First-principles data

We ran r2SCAN on interstitial Li in Sc2Zr3N4 (P-3m1) and found that its binding energy for single-Li insertion is -2.72 eV, its voltage for inserting one lithium atom is -2.72 V, its ΔV_rel(Li_i) is 10.8 Å^3 and its change in the cell's net magnetic moment due to a single lithium interstitial is -3.7 Bohr magnetons.